r2SCAN+rVV10 gives Te4 V3 (#12) a unit cell volume of 334.2 Å³ and a number of formula units Z of 2.